HSE06+BSE predicts that anatase hafnium dioxide has a binding energy E_bind of the lowest momentum-direct exciton of 0.571 eV.

r2SCAN+rVV10 gives the CdHgOSe (100) surface (space group Pca2₁) (16.7 Å thin film) a calculated energy gap of 0.38 eV.

r²SCAN predicts that In₃Ga₈Sn (space group P3m1) has an absorption cross section per unit volume of a small sphere in water from 400 to 700 nm of 2.2 μm²/μm³ and an absorption cross section per unit volume of a small sphere in water from 700 to 1350 nm of 0.62 μm²/μm³.

r²SCAN gives wolframite-type magnesium molybdate a position of the strongest Raman peak of 903 cm^-1, a % of total integrated Raman intensity in the dominant peak of 27, a Raman efficiency of the strongest peak of 690 ×10⁻⁹ per cm per sr, a differential Raman cross section per unit volume summed over all lines of 2500 ×10⁻⁹ per cm per sr and an isotropic average of the electronic dielectric tensor of 4.49.

r²SCAN predicts that Zr₂VMo₃ (space group R3̄m) has a L* value of 84, a CIELAB red-green coordinate a* of -1, a CIE b* of 3 and a CIELAB chroma of 3.

PBEsol gives RuPdAs (space group P4/nmm) a lowest optical phonon frequency at Γ (imaginary shown as negative) of -60.15 cm^-1.

r2SCAN+rVV10 predicts that HgCd₃Te₄ (space group P4̄m2) has a mass-specific isochoric heat capacity at 298 K of 0.186 J/(g K).

r2SCAN+rVV10 predicts that Cs₂Sn₂Sb₂Te (space group C2/m) has a reflectance at a wavelength of 450 nm of 30 %, a reflectance at a wavelength of 550 nm of 28 %, a reflectance at a wavelength of 633 nm of 33 % and a reflectance at a wavelength of 650 nm of 36 %.

r2SCAN+rVV10 with HSE06 band edges gives a cadmium self-interstitial in wurtzite cadmium telluride (remark: further charges may be stable) a free-to-bound emission linewidth at 300 K (electron capture in charge state +2) of 0.24 eV.

r2SCAN with HSE06 band edges predicts that antisite gallium on the aluminum sublattice in SrGaAlS₄ (space group P4/nbm) has an unpaired electron count at charge +1 of 1 and an unpaired electron count at charge 0 of 0.00.

r2SCAN+DMFT at 600 K with a fixed double counting gives HfTiMn₄ (space group R3m) (double counting: fixed, bands: r2scan, kelvin: 600) a DMFT magnetic-ion character of the band-edge states (lesser of the two edge values, 0 if there is no gap or a broad band defines it) of 0.00 %.

r²SCAN predicts that Mg3BN3 (space group P4/mmm) (at 600 K) has a 100 × F_cubic/F_harmonic at classical thermal displacements of 22, a percentage contribution of four-phonon processes to the scattering of heat-carrying phonons of 24 and a coherence contribution to lattice thermal conductivity in percent of 10.

r2SCAN with spin–orbit coupling gives YCuO₃ (space group Pbcm) (remark: The undoped crystal's own electrons and holes change the coefficient by 10 μV/K or more up to 10¹⁸ per cm³ at 900 K, and the second set's often at heavier doping and lower temperature too. Those values hang on the gap, and on giving electrons and holes the same relaxation time. r2SCAN usually makes a gap too narrow) an intrinsic a-axis conductivity normalised by the relaxation time τ at 900 K of 0.0020 ×10¹⁸ per Ω m s, an intrinsic σ/τ along b at 900 K of 0.0024 ×10¹⁸ per Ω m s and an intrinsic c-axis conductivity per unit relaxation time (σc/τ) at T = 900 K of 0.011 ×10¹⁸ per Ω m s.

r2SCAN+rVV10 predicts that BaSn2S3 (space group P21/m) (at 300 K) has a single-grain lattice thermal conductivity κl (a axis, 100 nm grain) of 0.75 W m⁻¹ K⁻¹, a lattice thermal conductivity κL of an individual 100 nm crystallite along the b axis of 0.75 W m⁻¹ K⁻¹ and a c-axis lattice thermal conductivity of a single 100 nm grain of 0.68 W m⁻¹ K⁻¹.

HSE06 gives V₂O₅ (vanadia) (space group Pmmn) an ε∞ of 3.97, a frequency of the softest optical mode at the Brillouin-zone center of 55 cm^-1, a highest Γ-point phonon frequency including LO–TO splitting of 1174 cm^-1, a maximum principal value of the vanadium Born effective charge tensor of 6.28 e and a greatest of the three principal refractive indices of 2.16. In experiments on it, the electronic permittivity is 4.

LDA predicts that pyrochlore lutetium titanate has a calculated direct gap Eg,dir of 2.593 eV.

r2SCAN+U gives the BaCr₂(P₂O₇)₂ (001) surface (space group P1̄) (O termination above PO) a height of occupied surface states above the valence-band maximum (VBM) of 0.41 eV, a depth of empty surface states below the conduction band minimum of 1.06 eV and an isotropic part of the surface stress tensor (positive for tension) of 0.9 N/m.

r2SCAN+rVV10 predicts that Nb₂NiTe₅ (space group Cmcm) has a nearest-neighbour Ni–Te distance of 2.49 angstrom and a nearest-neighbour Nb–Te distance of 2.74 angstrom.

HSE06 predicts that K₃H₂F (space group I4/mmm) has a formation energy of -1.07 eV atom⁻¹.

r2SCAN+rVV10 gives berndtite (tin(IV) sulfide) (space group P3̄m1) an rms atomic displacement of tin per Cartesian direction at 0 K of 0.039 angstrom and an rms atomic displacement of sulfur per Cartesian direction at 0 K of 0.051 angstrom.

PBEsol predicts that BaYb₂CuO₅ (space group Pnma) has an effective isotropic shear modulus μ of 64.1 GPa, an isotropic Young's modulus of 164 GPa, an orientation-averaged Poisson's ratio of 0.280, an elastic stiffness constant C11 of 224 GPa, an elastic stiffness constant C12 of 79.6 GPa and an elastic stiffness constant C13 of 84.9 GPa.

r²SCAN predicts that Mg5In2Ga5 (space group C2/m) has a L* value of 93, a CIELAB red-green coordinate a* of 0.00, a CIE b* of -1 and a CIELAB chroma of 1.

r2SCAN+U+rVV10 predicts that In2CrCl2F2 (space group P-1) has a nearest-neighbour Cr–F distance of 1.97 angstrom, a nearest-neighbour Cr–Cl distance of 2.45 angstrom and a nearest-neighbour In–F distance of 2.55 angstrom.

HSE06 predicts that CoHf₃Ti₃TaO₁₆ (space group P1) has a calculated electronic band gap Eg with SOC included of 3.71 eV.